With HSE, we obtain for Zr<sub>5</sub>HfMg<sub>3</sub>N<sub>3</sub> [Cm] a calculated band gap of 0.00 eV.
Calculations on InAg<sub>2</sub>Ca(110) surface [Fm-3m] (7.3 Å thick layer) with HSE yield a work function of 3.50 eV.